Task: estimate the DFT (PBE) result for Fe<sub>4</sub>Co<sub>3</sub>Ni [P4/mmm].
Answer: conventional cell volume 92.08 Å³ and number of formula units Z 1